DFT-r2SCAN run on BaO6RuTe [P312] finished: absolute value of the nuclear quadrupole coupling constant of oxygen = 5.53 MHz, highest ν_NQR(O) = 1.50 MHz
r2SCAN+rVV10 run on ordered Pb2AsS3I0.5Cl0.5 [Pmn2_1] finished: absolute value of the nuclear quadrupole coupling constant of chlorine = 11.7 MHz, highest ν_NQR(Cl) = 5.89 MHz
DFT-r2SCAN run on ordered Ba0.5Ca0.5GaSi [P6_3/mmc] finished: absolute value of the nuclear quadrupole coupling constant of calcium = 0.690 MHz, highest ν_NQR(Ca) = 0.148 MHz, main component Vzz of the EFG tensor at Ga = 1.65 ×10²¹ V/m², Ga quadrupolar asymmetry parameter ηQ = 0.00, absolute value of the nuclear quadrupole coupling constant of gallium = 6.83 MHz, highest ν_NQR(Ga) = 3.41 MHz
DFT-r2SCAN run on BeSe2Zn [Pmc2_1] finished: absolute value of the nuclear quadrupole coupling constant of beryllium = 0.075 MHz, highest ν_NQR(Be) = 0.041 MHz
r2SCAN+rVV10 run on KHSe3 [P-1] finished: absolute value of the nuclear quadrupole coupling constant of hydrogen = 0.110 MHz, highest ν_NQR(H) = 0.086 MHz
DFT-r2SCAN run on Ga2IrSrZn [P4/mmm] finished: absolute value of the nuclear quadrupole coupling constant of zinc = 47.8 MHz, highest ν_NQR(Zn) = 14.4 MHz, main component Vzz of the EFG tensor at Ga = -22.4 ×10²¹ V/m², Ga quadrupolar asymmetry parameter ηQ = 0.13, absolute value of the nuclear quadrupole coupling constant of gallium = 92.4 MHz, highest ν_NQR(Ga) = 46.3 MHz
DFT-r2SCAN run on Ge4Mn6ScSn2 [P6/mmm] finished: absolute value of the nuclear quadrupole coupling constant of manganese = 31.0 MHz, highest ν_NQR(Mn) = 8.30 MHz, main component Vzz of the EFG tensor at Sn = -5.51 ×10²¹ V/m², Sn quadrupolar asymmetry parameter ηQ = 0.00
r2SCAN+rVV10 run on PdCrTe6 [P-1] finished: absolute value of the nuclear quadrupole coupling constant of chromium = 8.22 MHz, highest ν_NQR(Cr) = 4.35 MHz
DFT-r2SCAN run on As2AuNi [P-3m1] finished: absolute value of the nuclear quadrupole coupling constant of arsenic = 28.1 MHz, highest ν_NQR(As) = 14.1 MHz
r2SCAN+U run on CoFe2MgO24P6Ti3 [P1] finished: absolute value of the nuclear quadrupole coupling constant of cobalt = 87.9 MHz, highest ν_NQR(Co) = 17.9 MHz
DFT-r2SCAN run on V2NiGe [P21/m] finished: absolute value of the nuclear quadrupole coupling constant of germanium = 28.7 MHz, highest ν_NQR(Ge) = 4.75 MHz
r2SCAN+rVV10 run on MgBeTe2 [I-42d] finished: absolute value of the nuclear quadrupole coupling constant of beryllium = 0.026 MHz, highest ν_NQR(Be) = 0.013 MHz, main component Vzz of the EFG tensor at Te = -9.13 ×10²¹ V/m², Te quadrupolar asymmetry parameter ηQ = 0.76